First-principles data

According to DFT-PBEsol, YHfAu4 in P4/mmm has a ρλ figure of merit for c-axis transport of 59.34 10⁻¹⁶ Ω m².
According to DFT-r2SCAN, AlIr2Sn2 in P-3m1 has a ρλ figure of merit for c-axis transport of 34.05 10⁻¹⁶ Ω m².
According to DFT-PBEsol, Mg2PtSn in P4/mmm has a ρλ figure of merit for c-axis transport of 11.91 10⁻¹⁶ Ω m².